Computed values

With PBE0-1/3, we obtain for GaAlSSe<sub>2</sub> (Cc) (-3% biaxial strain in the (001) plane) a lowest zone-center optical phonon frequency (negative if imaginary) of 67.65 1/cm.
Calculations on AuZnIn (F-43m) with DFT (LDA) yield a lowest zone-center optical phonon frequency (negative if imaginary) of 123.7 1/cm.